First-principles data

LaRhAsO (P4/nmm, tetragonal) was studied in MACE-MPA-0 (machine-learned potential), where its cell volume equals 144.3 Å³, its number of formula units Z equals 2 and its volume per atom equals 18.03 Å³.
ordered Cd0.6Zn0.4Se0.6Te0.2S0.2 (Cm, monoclinic) was studied in DFT-PBEsol, where its volume of the conventional unit cell (20 atoms) equals 520.4 Å³.
Within DFT-PBEsol, InAl3Sb4 (P-4m2) is found to have a cell volume V (8 atoms) of 244.5 Å³.
Sr3Ce3NpN8 (R-3m, rhombohedral) was studied in DFT-r2SCAN, where its volume of the unit cell (hexagonal axes, 45 atoms) equals 795.6 Å³ and its volume per atom equals 17.68 Å³.
Within DFT-PBEsol, pyrite-type zinc diselenide is found to have a unit cell volume of 242.8 Å³ and a number of formula units Z of 4.
Within DFT-r2SCAN, GdNiGa2 (Cmcm, orthorhombic) is found to have a unit-cell volume (16 atoms) of 279.5 Å³.
Within DFT-r2SCAN, Ga2Nb3HS6 (P-3c1, trigonal) is found to have a unit cell volume (Z = 2) of 486.5 Å³.
Na2Li2MgZnTe4 (Cm) was studied in PET-OMAD-S (machine-learned potential), where its unit cell volume equals 530.6 Å³, its number of formula units Z equals 2 and its volume per atom equals 26.53 Å³.
ordered PtGeTe0.75S0.25 (R3, rhombohedral) was studied in DFT-r2SCAN, where its unit cell volume (hexagonal axes) equals 719.6 Å³ and its number of atoms in the cell equals 36.
Within MEAM (force field), Co2Cu (C2/m, monoclinic) is found to have a unit cell volume (12 atoms) of 137.7 Å³.
Cr3Fe2Ir4 (Immm, orthorhombic) was studied in DFT-r2SCAN (remark: not the ground state; doubtful: two programs disagree under PBEsol), where its unit cell volume (18 atoms) equals 241.6 Å³.
Within DFT-r2SCAN, Th2Fe2Sn2C (C2/m, monoclinic) is found to have a unit cell volume (Z = 2) of 291.1 Å³ and a volume per atom of 20.79 Å³.